According to HSE06, Ca3GeS4 in Pmm2 has a computed minimum direct energy gap of 1.63 eV and a computed Eg (with SOC) of 1.60 eV.

At the HSE06 level, orthorhombic Eu(OH)At in Pnma, #62 shows a computed minimum direct energy gap of 2.09 eV.

According to HSE06, Mn2InO5 in Pbam has a computed minimum direct energy gap of 2.84 eV.

According to MS2, MnSiO3 clinopyroxene has a computed minimum direct energy gap of 2.20 eV.